{"formula": "orthorhombic UNBr (uranium nitride bromide)", "sg": "Cmme", "xc": "r2SCAN+rVV10", "cell volume V [Å³]": 250.2, "number of formula units Z": 4}
{"formula": "Ti2CuAuSi2", "sg": "Pmc21", "xc": "r2SCAN", "cell volume V [Å³]": 175.7, "number of formula units Z": 2}
{"formula": "triclinic Sn2PuNaCl8", "sg": "P-1", "xc": "r2SCAN+U", "cell volume V (12 atoms) [Å³]": 360.1, "volume per atom [Å³]": 30.01}
{"formula": "monoclinic GaScN2", "sg": "P2/m", "xc": "PBEsol", "cell volume V [Å³]": 123.9, "number of formula units Z": 3, "volume per atom [Å³]": 10.33}
{"formula": "Tl2HgSiSe4", "sg": "I-42m", "xc": "PBEsol+U", "cell volume V [Å³]": 498.5, "number of atoms in the cell": 16, "volume per atom [Å³]": 31.16}
{"formula": "cubic AuLa2Ge", "sg": "Fm-3m", "xc": "PBEsol", "cell volume V [Å³]": 410.3, "number of atoms in the cell": 16, "volume per atom [Å³]": 25.64}
{"formula": "triclinic Ga3AlPAs2Sb", "sg": "P1", "xc": "r2SCAN", "cell volume V [Å³]": 188.5, "number of formula units Z": 1}
{"formula": "cubic RuMn", "sg": "Pm-3m", "xc": "r2SCAN", "cell volume V (Z = 1) [Å³]": 26.84, "volume per atom [Å³]": 13.42}
{"formula": "Cd3Sn2MgO6", "sg": "P4mm", "xc": "rVV10", "cell volume V [Å³]": 202.4, "number of atoms in the cell": 12, "volume per atom [Å³]": 16.86}
{"formula": "orthorhombic CoNaF3", "sg": "Cmcm", "xc": "MACE-MPA-0 (machine-learned potential)", "cell volume V (20 atoms) [Å³]": 248.6}
{"formula": "orthorhombic SnGe2Se2Te", "sg": "Cmc21", "xc": "r2SCAN", "cell volume V (Z = 4) [Å³]": 684.6}
{"formula": "tetragonal LaTaO4 (lanthanum tantalate)", "sg": "P-4m2", "xc": "optB88-vdW", "cell volume V (6 atoms) [Å³]": 76.02}
{"formula": "orthorhombic Co2MnCrZr2", "sg": "Cmcm", "xc": "r2SCAN", "remark": "doubtful: it relaxed to a cell whose proportions differ from the given one's by over 8%", "cell volume V [Å³]": 363.2, "number of formula units Z": 4}
{"formula": "triclinic Ag7F5", "sg": "P-1", "xc": "HSE06", "cell volume V (12 atoms) [Å³]": 187.4, "volume per atom [Å³]": 15.62}
{"formula": "tetragonal V3B2", "sg": "P4/mbm", "xc": "AM05", "cell volume V (Z = 2) [Å³]": 96.17}
{"formula": "hexagonal CuPtSr", "sg": "P-6m2", "xc": "PET-OMAD-S (machine-learned potential)", "cell volume V [Å³]": 65.21, "number of atoms in the cell": 3}
{"formula": "orthorhombic Ge (germanium)", "sg": "Cmcm", "xc": "HSE06", "cell volume V [Å³]": 183.6, "number of atoms in the cell": 8}
{"formula": "Pd6SiB", "sg": "Pmc21", "xc": "r2SCAN", "cell volume V (Z = 2) [Å³]": 217.9}
{"formula": "monoclinic MoPu2Ba3O9", "sg": "P2/m", "xc": "r2SCAN", "cell volume V (Z = 2) [Å³]": 475.2}
{"formula": "Au2PTe3I2", "sg": "Pm", "xc": "PBE", "cell volume V (8 atoms) [Å³]": 245.0, "volume per atom [Å³]": 30.63}
{"formula": "trigonal SnGeTe3", "sg": "P-31m", "xc": "LDA", "cell volume V (10 atoms) [Å³]": 301.7}
{"formula": "Cr2S3", "sg": "R-3m", "xc": "r2SCAN+rVV10", "cell volume V (hexagonal axes, 15 atoms) [Å³]": 281.7, "volume per atom [Å³]": 18.78}
{"formula": "orthorhombic GaPd2Y", "sg": "Pnma", "xc": "r2SCAN", "cell volume V [Å³]": 291.8, "number of atoms in the cell": 16}
{"formula": "RhSn7O16", "sg": "R-3", "xc": "r2SCANh", "cell volume V (hexagonal axes, Z = 3) [Å³]": 774.7, "volume per atom [Å³]": 10.76}